* MgO [Fm-3m], Li on Mg's site next to Na on Mg's site: HSE (−/0) defect level above the top of the valence band 0.60 eV, (−/0) defect level below the bottom of the conduction band 5.94 eV, (2−/−) defect level above the top of the valence band 1.04 eV, (2−/−) defect level below the bottom of the conduction band 5.50 eV
* Ba2Pt6ZnSn [C2/m]: r²SCAN 5s orbital population per Sn atom (occupied states) 1.5, occupied Sn 5s band center relative to the Fermi level -8.08 eV, 5p orbital population per Sn atom (occupied states) 2.9, occupied Sn 5p band center relative to the Fermi level -3.45 eV
* MgLa3Ru [Pm-3m], at the lattice parameters of MgLa3Fe: PBEsol+DMFT maximum dynamically screened moment of a d shell in the paramagnetic state 0.033 μ_B, maximum short-time (τ = 0) d-shell moment 1.430 μ_B, effective mass enhancement 1.010
* Mg30NiFeO32 [P4/mmm]: r2SCAN+U root-mean-square displacement of oxygen along the c axis at 298 K 0.063 Å, u_rms,⊥c(O, 298 K) 0.063 Å
* Mo2Ir3B5 [Imm2], (011) face, terminated by B over Ir, B and B: r²SCAN vacuum work function 5.4 eV
* rubidium tetrachlorocadmate [I4/mmm], chlorine self-interstitial (Cl_i): r2SCAN+rVV10 with HSE06 band edges emission bandwidth at room temperature for electron capture by a center of charge 0 0.76 eV
* TaNiAu [Imm2]: r²SCAN calculated bandgap 0.0 eV
* scandium monoselenide (100)/triclinic HZO(101) [baddeleyite (-101)] stack: r2SCAN+rVV10 (remark: this method failed a lab check: work of separation) separation work 0.99 J m-2
* Sc5GaTe4 [I4/m], neutral tellurium monovacancy (V_Te), 30 atoms per supercell, pure elements as reference: PET-OMAD-S (machine-learned potential) E_form 3.8 eV
* platinum disulfide/gallium(II) sulfide vdW heterojunction: r2SCAN+rVV10 with HSE06 band edges conduction-band edge of the top layer above that of the bottom layer -0.726 eV
* NbCoIrGa [I-4m2]: r²SCAN electric field gradient (EFG) Vzz at niobium nuclei -1.34 ×10²¹ V/m², EFG asymmetry (Nb) 0.00, magnitude of CQ(Nb) 10.4 MHz, maximum niobium nuclear quadrupole resonance (NQR) frequency 1.73 MHz, electric field gradient (EFG) Vzz at cobalt nuclei -5.98 ×10²¹ V/m², EFG asymmetry (Co) 0.00
* Cu2ZnGeTe4 [I-4], mobile electrons: HSE06 with spin–orbit coupling peak τ-scaled power factor σS²/τ at room temperature under the constraint abs(S) ≥ 100 μV K⁻¹ 4.1 ×10¹⁰ W/(m K² s), peak τ-scaled power factor σS²/τ at 600 K under the constraint abs(S) ≥ 100 μV K⁻¹ 12 ×10¹⁰ W/(m K² s), peak τ-scaled power factor σS²/τ at 900 K under the constraint abs(S) ≥ 100 μV K⁻¹ 25 ×10¹⁰ W/(m K² s)
* Sr3As4 [Fdd2]: HSE06 with spin–orbit coupling Seebeck coefficient at zero doping and T = 600 K -513 uV/K, Seebeck coefficient at zero doping and T = 900 K -374 uV/K
* Ba3SrCa4Sn4 [Pm]: GGA-PBEsol (remark: doubtful: the gap is so narrow that the bands may be inverted) electron effective mass m* 0.17 mₑ
* Bi2CmO4Cl [P4/mmm]: HSE calculated bandgap 1.6 eV
* aluminium arsenate [Cmmm]: r²SCAN crystallographic density Dx 5.13 g/cm^3, formation energy ΔEcp relative to the most competing phases 10 meV atom⁻¹, E_coh 5.14 eV atom⁻¹ [experimental value: AlAsO4 (trigonal, P3121): density 3.25 g/cm³ (298 K)]
* Y2Rh2Zn [Immm]: r²SCAN spectral reflectance R(λ) at 450 nm 47 %, spectral reflectance R(λ) at 550 nm 45 %, spectral reflectance R(λ) at 633 nm 49 %, spectral reflectance R(λ) at 650 nm 50 %
* Sr4CoMn2O9 [P1]: r2SCAN+U and HSE06 highest electromechanical coupling k² in the thickness-shear mode 1.2 %, maximum e31,f 0.50 C/m2, maximum energy harvesting figure of merit 1.5 GPa
* LiLuTeS [P3m1]: r2SCAN+rVV10 effective mass of conduction electrons within the a–b plane 0.54 mₑ, electron effective mass along c 5.5 mₑ
* ordered Mg0.5Zn0.5F2 [Pnc2], absolute temperature 600 K: r²SCAN cubic force at classical thermal amplitudes (% of harmonic) 29, four-phonon scattering as a percentage of all scattering of heat-carrying phonons 12, coherences' conductivity κC as a percentage of total lattice thermal conductivity 24
* BiGeTe3 [P-31m], Br on Te's site: r2SCAN+rVV10 with HSE06 band edges zero-phonon energy for electron capture at a centre of charge 0 0.54 eV, reorganization energy for electron capture by the q = 0 defect 0.50 eV, avg. phonon energy (e⁻ capture at q = 0) 12 meV, lower bound on the HR factor for electron capture at charge 0 41.2, classical energy barrier to non-radiative electron capture by the defect in charge state 0 0.00 eV
* ruthenium diselenide (100)/cubic strontium zirconate (100): r2SCAN+rVV10 with HSE06 band edges valence-band edge of the film above that of the substrate 0.940 eV, conduction-band edge of the film above that of the substrate -2.68 eV
* MgScRhO4 [Imma]: r²SCAN electron effective mass m* 0.70 mₑ
* NiZr6Cl15 [Im-3m]: r²SCAN density of states at the Fermi level 0.42 per eV per atom
* Ni2Pd4As3 [Amm2]: r²SCAN 4p orbital population per As atom (occupied states) 3.6, occupied As 4p band center relative to the Fermi level -5.09 eV
* CeYTe3 [Cmcm]: r2SCAN+rVV10 hole eff. mass (c direction) 0.29 mₑ, hole effective mass along [010] 0.82 mₑ, effective mass of holes in the a direction 0.94 mₑ
* C2H20CuLi2N6O22P6 [P-1]: r2SCAN+rVV10 Pugh's ductility index (B/G) 2.95, longitudinal elastic wave velocity (vl) 4.78 km s⁻¹, shear wave velocity 2.31 km s⁻¹, average speed of sound 2.59 km s⁻¹, Debye temperature θD 362 K, minimal lattice thermal conductivity (k_min) 1.1 W/(m·K)
* CsKSb2O4 [C2]: SevenNet-l3i5+D3(BJ) (machine-learned potential) (remark: doubtful: it relaxed to a cell whose proportions differ from the given one's by over 8%) E_f -1.6 eV atom⁻¹
* HfVO4 [C2/m]: r²SCAN lattice parameter a 12.70 Å, length of lattice vector b 3.855 Å, unit cell dimension c 6.657 Å
* distrontium silicide (001)/platinum(II) sulfide (112): r2SCAN+rVV10 with HSE06 band edges valence-band edge of the film above that of the substrate 0.56 eV, conduction-band edge of the film above that of the substrate -0.21 eV
* Zn8Ga2Al [C2/m]: r²SCAN width of the photon-energy range with hyperbolic dispersion 0.00 eV, interband ε2 averaged over 800–2500 nm 62
* Ti2VIr2CoAl2 [I222]: GGA-PBEsol V/N 14 Å3/atom